K2HF in P4/mmm by HSE06 => theoretical E_g 5.3 eV
ordered Mg0.5Cd0.5Ag in Fm-3m, on the lattice of MgAg2Zn by LDA => theoretical E_g 0.0 eV
Zr2TiO6 in P-3m1 by PBEsol => theoretical E_g 1.9 eV
Al2NP in R3m by LDA => theoretical E_g 0.0 eV